{"compound": "Ti2VGa", "space_group": "P4/mmm", "method": "r²SCAN", "average net Bader charge per Ti atom [e]": 0.89, "average net Bader charge per V atom [e]": -0.53, "average net Bader charge per Ga atom [e]": -1.25}